[r2SCAN+D3(BJ)] ZrCl4 (space group P2/c): cell volume V = 272.8 Å³, number of atoms in the cell = 10
[DFT-r2SCAN] YPd3Ge2 (space group C2/m): unit cell volume (36 atoms) = 630.7 Å³
[DFT-r2SCAN] Ru2As3Bi (space group Pm): unit cell volume (Z = 1) = 112.0 Å³
[DFT-PBE] Al4P3As (space group Amm2): volume of the conventional unit cell = 344.9 Å³, number of formula units Z = 2